- Fe1 Nb1 Ta1 (space group No. 46): r2SCAN absolute local spin moment on Fe including SOC 1.83 μ_B
- Br6 Cu2 Hg1 (space group No. 15): r2SCAN+U+rVV10 absolute local spin moment on Cu including SOC 0.46 μ_B